{"formula": "LiO3", "sg": "Imm2", "xc": "DFT-r2SCAN", "O 2p electron count per atom (filled states)": 4.0, "centroid of the occupied O 2p PDOS (E_VBM = 0) [eV]": -4.02}
{"formula": "In3Mg7", "sg": "No. 12", "xc": "DFT-r2SCAN", "In 5s electron count per atom (filled states)": 1.6, "occupied In 5s band center relative to the Fermi level [eV]": -5.56, "In 5p electron count per atom (filled states)": 3.3, "occupied In 5p band center relative to the Fermi level [eV]": -2.63}
{"formula": "TcAcO4F2", "sg": "No. 1", "xc": "DFT-r2SCAN", "Ac 6d electron count per atom (filled states)": 0.9, "centroid of the occupied Ac 6d PDOS (E_VBM = 0) [eV]": -2.09, "Ac 5f electron count per atom (filled states)": 0.4, "centroid of the occupied Ac 5f PDOS (E_VBM = 0) [eV]": -1.40, "Tc 4d electron count per atom (filled states)": 4.2, "centroid of the occupied Tc 4d PDOS (E_VBM = 0) [eV]": -4.05}
{"formula": "BaCuAuGe2", "sg": "I-4m2", "xc": "DFT-r2SCAN", "Ba 5p electron count per atom (filled states)": 6.0, "occupied Ba 5p band center relative to the Fermi level [eV]": -13.22, "Cu 3d electron count per atom (filled states)": 9.8, "occupied Cu 3d band center relative to the Fermi level [eV]": -2.84, "Au 5d electron count per atom (filled states)": 9.6, "occupied Au 5d band center relative to the Fermi level [eV]": -5.00}